We ran DFT (PBE) on rhombohedral WTeO$_6$ (space group R-3) and found that its unit cell volume (hexagonal axes, 24 atoms) is 305.0 Å³.
When trigonal MgCdZnS$_3$ (space group P3m1) is calculated with PET-OMAD-S (machine-learned potential), the unit cell volume (6 atoms) is 132.6 Å³.
When HfTiZr2O8 (space group C222) is calculated with MACE-MPA-0 (machine-learned potential), the unit cell volume is 336.4 Å³ and the number of formula units Z is 2.
We ran r2SCAN+SOC on tetragonal NbPdSi (space group I4mm) and found that its unit cell volume is 89.68 Å³ and its number of formula units Z is 2.
When monoclinic ZnS$_2$O$_4$ (space group C2/c) is calculated with r2SCAN+rVV10, the unit cell volume (28 atoms) is 359.2 Å³.
We ran rev-vdW-DF2 on tetragonal LaRuSi (space group P4/nmm) and found that its unit cell volume (6 atoms) is 126.5 Å³ and its volume per atom is 21.09 Å³.
When rhombohedral ordered Sn$_{0.3}$Ge$_{0.7}$ (space group R3m) is calculated with PET-OMAD-S (machine-learned potential), the unit cell volume (hexagonal axes) is 787.1 Å³ and the number of atoms in the cell is 30.
When Be(SCN)2 (space group P3m1) is calculated with r2SCAN+rVV10, the unit cell volume (Z = 1) is 101.5 Å³.
We ran hybrid DFT (HSE06) on monoclinic BaSr$_2$Pb$_3$S$_6$ (space group C2/m) and found that its unit cell volume (24 atoms) is 673.1 Å³ and its volume per atom is 28.04 Å³.
We ran SCAN+rVV10 on orthorhombic Mg$_2$SnGeN$_4$ (space group Pmn2$_1$) and found that its unit cell volume (16 atoms) is 202.4 Å³.
We ran DFT (PBEsol) on half-Heusler VCoGe and found that its unit cell volume is 161.6 Å³ and its number of atoms in the cell is 12.
We ran r2SCAN+rVV10 on cubic Fr$_2$LiLaI$_6$ (space group Fm-3m) and found that its unit cell volume (Z = 4) is 1781 Å³.
We ran AM05 on MgY2Cd (space group P4mm) and found that its unit cell volume is 104.6 Å³ and its number of formula units Z is 1.
We ran rVV10 on 1T-platinum disulfide and found that its unit cell volume is 57.18 Å³ and its number of formula units Z is 1.
When trigonal potassium metagallate (space group P-3m1) is calculated with DFT (r2SCAN), the unit cell volume is 48.88 Å³ and the number of formula units Z is 1.
We ran DFT (PBEsol) on orthorhombic PtSi (space group Pnma) and found that its unit cell volume is 119.7 Å³ and its number of atoms in the cell is 8.
We ran DFT (r2SCAN) on orthorhombic TlIn$_4$I$_5$ (space group Immm) and found that its unit cell volume is 854.0 Å³, its number of atoms in the cell is 20 and its volume per atom is 42.70 Å³.
We ran GFN1-xTB (tight binding) on AlGa3As4 (space group Pm) and found that its unit cell volume is 187.3 Å³, its number of formula units Z is 1 and its volume per atom is 23.41 Å³.
We ran MACE-MPA-0 (machine-learned potential) on rhombohedral Ta$_6$Zn$_7$ (space group R-3m) and found that its unit cell volume (hexagonal axes) is 609.5 Å³ and its number of formula units Z is 3.
We ran r2SCAN+rVV10 on rhombohedral Cs$_3$AsTe$_3$ (space group R3m) and found that its unit cell volume (hexagonal axes, Z = 3) is 917.9 Å³.
When orange mercuric iodide (space group P4$_2$/nmc) is calculated with r2SCAN+rVV10, the unit cell volume is 966.0 Å³, the number of formula units Z is 8 and the volume per atom is 40.25 Å³.
We ran hybrid DFT (HSE06) on MgZr (space group P-3m1) and found that its unit cell volume (Z = 2) is 93.85 Å³.
When tetragonal In$_4$AlSb$_5$ (space group I-4m2) is calculated with DFT (PBEsol), the unit cell volume is 669.7 Å³ and the number of formula units Z is 2.
When orthorhombic Pb$_3$ZrTiRuO$_9$ (space group Amm2) is calculated with MACE-MPA-0 (machine-learned potential), the unit cell volume is 410.3 Å³ and the number of formula units Z is 2.
We ran SevenNet-l3i5 (machine-learned potential) on orthorhombic Sr$_3$In$_2$SnGe (space group Imm2) and found that its unit cell volume is 462.4 Å³ and its number of atoms in the cell is 14.
When tetragonal Ba$_2$Se$_2$S (space group I4$_1$md) is calculated with r2SCAN+rVV10, the unit cell volume (20 atoms) is 596.0 Å³.
We ran DFT (PBE) on β-quartz germanium dioxide and found that its unit cell volume is 149.9 Å³, its number of atoms in the cell is 9 and its volume per atom is 16.66 Å³.
We ran rSCAN on PbCdS2 (space group P3m1) and found that its unit cell volume is 119.6 Å³ and its number of formula units Z is 1.
When tetragonal La$_3$Ni$_2$N$_3$Sb$_2$ (space group I4/mmm) is calculated with hybrid DFT (HSE06), the unit cell volume (Z = 2) is 361.1 Å³.
When HfPd9Sn2 (space group P4/mmm) is calculated with DFT (r2SCAN), the unit cell volume is 191.3 Å³ and the number of formula units Z is 1.
We ran r2SCAN+rVV10 on cubic Sc$_6$Os$_7$Al$_{16}$ (space group Fm-3m) and found that its unit cell volume (Z = 4) is 1869 Å³.
When orthorhombic Mn$_3$CuZn$_4$ (space group Cmmm) is calculated with WC, the unit cell volume is 201.9 Å³ and the number of formula units Z is 2.